| formula | symmetry | functional | total spin moment [μB per formula unit] |
|---|---|---|---|
| Ga2Sb2C4N2H16S7 | C2/c | r2SCAN+rVV10 | 0.00 |